compound; symmetry; theory; remark; result; experiment
Ni5RuRh4; #12; DFT-r2SCAN; -; "formation energy relative to the convex hull 57 meV/atom; E_coh 5.08 eV per atom; D(E_F) 1.00 per eV per atom; γ_band 23.6 mJ/(mol K²); density 10.84 g cm⁻³"; -
LaNiCuSn2; #129; DFT-r2SCAN; -; "formation energy relative to the convex hull 0.0 meV/atom; E_coh 4.36 eV per atom; D(E_F) 0.42 per eV per atom; γ_band 4.95 mJ/(mol K²); density 7.96 g cm⁻³; formation energy with SOC -0.564 eV per atom"; -
DyPt4In4; #194; DFT-r2SCAN; 4f levels left out; "formation energy relative to the convex hull 0.0 meV/atom; D(E_F) 0.36 per eV per atom; γ_band 7.74 mJ/(mol K²); density 12.88 g cm⁻³; formation energy with SOC -0.809 eV per atom"; -
Mg5Pd2AuIn2; #127; DFT-r2SCAN; -; "formation energy relative to the convex hull 81 meV/atom; E_coh 2.92 eV per atom; D(E_F) 0.33 per eV per atom; γ_band 7.9 mJ/(mol K²); density 6.42 g cm⁻³; formation energy with SOC -0.424 eV per atom"; -
TiNb3N4; #221; DFT-r2SCAN; -; "formation energy relative to the convex hull 178 meV/atom; E_coh 6.70 eV per atom; D(E_F) 0.46 per eV per atom; γ_band 8.64 mJ/(mol K²); density 7.60 g cm⁻³"; -
LuPt; Pnma; DFT-r2SCAN; -; "formation energy relative to the convex hull 0.0 meV/atom; E_coh 6.39 eV per atom; D(E_F) 0.52 per eV per atom; γ_band 2.44 mJ/(mol K²); density 14.85 g cm⁻³; formation energy with SOC -1.351 eV per atom"; formation enthalpy -236.8 kJ/mol (298 K, high temperature calorimetry)
Hf2Pt3; #63; DFT-r2SCAN; -; "formation energy relative to the convex hull 14 meV/atom; E_coh 7.14 eV per atom; D(E_F) 0.43 per eV per atom; γ_band 5.05 mJ/(mol K²); density 17.78 g cm⁻³; formation energy with SOC -1.160 eV per atom"; -
Y5Al2Sb; #140; DFT-r2SCAN; -; "formation energy relative to the convex hull 21 meV/atom; E_coh 4.41 eV per atom; D(E_F) 0.90 per eV per atom; γ_band 16.96 mJ/(mol K²); density 4.73 g cm⁻³; formation energy with SOC -0.614 eV per atom"; -
Zr3PtAl3Si2; #189; DFT-r2SCAN; -; "formation energy relative to the convex hull 87 meV/atom; E_coh 5.62 eV per atom; D(E_F) 0.62 per eV per atom; γ_band 13.23 mJ/(mol K²); density 6.55 g cm⁻³; formation energy with SOC -0.851 eV per atom"; -
HfZrCSe; P-6m2; DFT-r2SCAN; -; "formation energy relative to the convex hull 0.0 meV/atom; E_coh 6.90 eV per atom; D(E_F) 0.16 per eV per atom; γ_band 1.48 mJ/(mol K²); density 9.26 g cm⁻³; formation energy with SOC -1.349 eV per atom"; -
Hf3Mn; Immm; DFT-r2SCAN; -; "formation energy relative to the convex hull 96 meV/atom; E_coh 5.56 eV per atom; D(E_F) 0.48 per eV per atom; γ_band 4.56 mJ/(mol K²); density 12.91 g cm⁻³; formation energy with SOC 0.017 eV per atom"; -
ScFe4P2; #136; DFT-r2SCAN; -; "formation energy relative to the convex hull 19 meV/atom; E_coh 4.82 eV per atom; D(E_F) 0.62 per eV per atom; γ_band 10.29 mJ/(mol K²); density 6.00 g cm⁻³"; -
La3RhPd2In2Sn; #38; DFT-r2SCAN; -; "formation energy relative to the convex hull 8 meV/atom; E_coh 4.62 eV per atom; D(E_F) 0.70 per eV per atom; γ_band 14.76 mJ/(mol K²); density 8.37 g cm⁻³; formation energy with SOC -0.901 eV per atom"; -
La5Co2Ag; #140; DFT-r2SCAN; -; "formation energy relative to the convex hull 57 meV/atom; E_coh 4.05 eV per atom; D(E_F) 0.69 per eV per atom; γ_band 12.96 mJ/(mol K²); density 6.95 g cm⁻³"; -
Sc5TiRu6; #71; DFT-r2SCAN; -; "formation energy relative to the convex hull 7 meV/atom; E_coh 5.82 eV per atom; D(E_F) 0.66 per eV per atom; γ_band 18.6 mJ/(mol K²); density 7.64 g cm⁻³"; -
La4CoCu2; #12; DFT-r2SCAN; -; "formation energy relative to the convex hull 86 meV/atom; E_coh 4.07 eV per atom; D(E_F) 0.89 per eV per atom; γ_band 14.70 mJ/(mol K²); density 6.44 g cm⁻³"; -